Computed values

r2SCAN predicts that wurtzite indium antimonide has a volume of the conventional unit cell of 140.9 Å³ and a number of atoms in the cell of 4.
r2SCAN gives LiHg₂InS₄ (I4̄, tetragonal) a volume of the conventional unit cell of 388.6 Å³, a number of atoms in the cell of 16 and a volume per atom of 24.29 Å³.
PET-OMat-S (machine-learned potential) predicts that CoNiGeSi (Pmn2₁, orthorhombic) has a volume of the conventional unit cell of 101.5 Å³ and a number of formula units Z of 2.
MACE-MPA-0 (machine-learned potential) gives AgCu₂AsSO₃ (Cm, monoclinic) a volume of the conventional unit cell of 233.2 Å³ and a number of formula units Z of 2.
r2SCAN predicts that ZnAl2S4 (P1) has a volume of the conventional unit cell (7 atoms) of 166.9 Å³ and a volume per atom of 23.84 Å³.
r2SCAN+rVV10 predicts that K2USb2Se6 (C2/m) has a volume of the conventional unit cell (Z = 2) of 691.0 Å³.
PBE gives RuCoAl₂ (P4mm, tetragonal) a volume of the conventional unit cell (Z = 3) of 152.5 Å³.
r2SCAN predicts that YSi₂N₃ (C2/m, monoclinic) has a volume of the conventional unit cell of 623.5 Å³ and a number of atoms in the cell of 48.
PBEsol gives NiMn (R-3m) (remark: doubtful) a volume of the conventional unit cell (hexagonal axes, 6 atoms) of 61.73 Å³.
WC predicts that ZrCu2Hg (Fm-3m) has a volume of the conventional unit cell of 252.6 Å³ and a number of atoms in the cell of 16.
r2SCAN+D4 predicts that Cd₂SeI₂ (P3̄m1, trigonal) has a volume of the conventional unit cell (5 atoms) of 153.1 Å³ and a volume per atom of 30.62 Å³.
r2SCAN gives Y3Zn2CdIn6 (C2/m) a volume of the conventional unit cell (24 atoms) of 549.7 Å³ and a volume per atom of 22.90 Å³.
PBEsol predicts that MnP (manganese phosphide) (Pnma, orthorhombic) has a volume of the conventional unit cell of 88.56 Å³, a number of atoms in the cell of 8 and a volume per atom of 11.07 Å³.
PBE+D3 gives hcp magnesium a volume of the conventional unit cell (2 atoms) of 44.19 Å³.
HSE06 gives Mg₆RuS₆O₂ (I4/mmm, tetragonal) a volume of the conventional unit cell of 501.8 Å³ and a number of formula units Z of 2.
r2SCAN predicts that Sc₅Ga₆Al (Immm, orthorhombic) has a volume of the conventional unit cell of 436.6 Å³ and a number of atoms in the cell of 24.
r2SCAN predicts that W₂Ru₅Ir (I4/mmm, tetragonal) has a volume of the conventional unit cell of 226.1 Å³, a number of formula units Z of 2 and a volume per atom of 14.13 Å³.
r2SCAN+rVV10 predicts that Al(HPO4)(H2PO4)·H2O (P21/c) has a volume of the conventional unit cell of 612.7 Å³ and a number of atoms in the cell of 68.
PET-OMAD-S (machine-learned potential) predicts that ScYAlN₃ (P3m1, trigonal) has a volume of the conventional unit cell (6 atoms) of 67.25 Å³.
r2SCAN predicts that CSi11 (Pmm2) has a volume of the conventional unit cell of 218.7 Å³, a number of atoms in the cell of 12 and a volume per atom of 18.22 Å³.
LDA gives Ag₂O₃ (silver(III) oxide) (Fdd2, orthorhombic) a volume of the conventional unit cell of 474.1 Å³ and a number of atoms in the cell of 40.
r2SCAN+D4 gives delafossite copper aluminum oxide (R3̄m, rhombohedral) a volume of the conventional unit cell (hexagonal axes) of 117.7 Å³, a number of atoms in the cell of 12 and a volume per atom of 9.809 Å³.
r2SCAN+SOC gives V₆PtAl (Pm3̄, cubic) a volume of the conventional unit cell of 108.9 Å³, a number of atoms in the cell of 8 and a volume per atom of 13.62 Å³.
HSE06 predicts that KNaBa₂Br₆ (R3, rhombohedral) has a volume of the conventional unit cell (hexagonal axes) of 1208 Å³ and a number of formula units Z of 3.